First-principles data

Within r2SCAN with HSE06 band edges, Ta on the Zn site (Ta_Zn) in Zn₂TaN₃ in Cmc2₁, No. 36 (host decomposition products as atomic reservoirs) is found to have a formation energy for EF in the middle of the band gap of 1.54 eV.

An O-site vacancy (V_O) in Bi₄Ge₃O₁₂ in I4̄3d, No. 220 (in the growth limit that most favours this defect) was studied in r2SCAN with HSE06 band edges (remark: further charges may be stable), where its formation energy for EF in the middle of the band gap equals 1.11 eV.

F incorporated on the O sublattice (F_O) in C₁₈H₁₅CrNO₃ in P1̄, No. 2 (2i, frac. coords. 0.41 0.1 0.03, atomic μ fixed by the host's decomposition phases) was studied in r2SCAN+rVV10 with HSE06 band edges, where its formation energy for EF in the middle of the band gap equals 3.77 eV.

Cu on La's site in La3CuGeS7 in P63 (in the growth that favours it most) was studied in r2SCAN with HSE06 band edges, where its formation energy for EF in the middle of the band gap equals 1.40 eV.

S incorporated on the Se sublattice (S_Se) in beta-InSe (in the growth limit that most favours this defect) was studied in r2SCAN+rVV10 with HSE06 band edges, where its formation energy for EF in the middle of the band gap equals 0.06 eV.

Te incorporated on the C sublattice (Te_C) in 4H-SiC in P6₃mc, No. 186 (Wyckoff position 2a at (0, 0, 0.19), chemical potentials most favourable to the defect) was studied in r2SCAN with HSE06 band edges, where its formation energy for EF in the middle of the band gap equals 6.51 eV.

Within r2SCAN with HSE06 band edges, a H-site vacancy (V_H) in LaHPo in P6̄m2, No. 187 (in the growth limit that most favours this defect) is found to have a formation energy for EF in the middle of the band gap of -0.48 eV.

N on Sb's site in DyPtSb in F-43m (in the growth that favours it most) was studied in r2SCAN with HSE06 band edges, where its formation energy for EF in the middle of the band gap equals 4.21 eV.

A Se-site vacancy (V_Se) in C₁₅H₁₅NSe₂ in P1̄, No. 2 (2i, frac. coords. 0.29 0.69 0.33, atomic μ fixed by the host's decomposition phases) was studied in r2SCAN+rVV10 with HSE06 band edges, where its formation energy for EF in the middle of the band gap equals 0.12 eV.

Within r2SCAN with HSE06 band edges, Al incorporated on the Zr sublattice (Al_Zr) in ordered Hf₀.₇₅Zr₀.₂₅O₂ in P1, No. 1 (in the growth limit that most favours this defect) (remark: further charges may be stable) is found to have a formation energy for EF in the middle of the band gap of 0.86 eV.

F on O's site in Al2GeO4F2 in Pnma (site 4c at 0.03 0.25 0.28, in the growth that favours it most) was studied in r2SCAN with HSE06 band edges, where its formation energy for EF in the middle of the band gap equals 0.89 eV.

A Sc-site vacancy (V_Sc) in BaPr₂Sc₂O₇ in P4₂/mnm, No. 136 (in the growth limit that most favours this defect) was studied in r2SCAN with HSE06 band edges, where its formation energy for EF in the middle of the band gap equals 1.65 eV.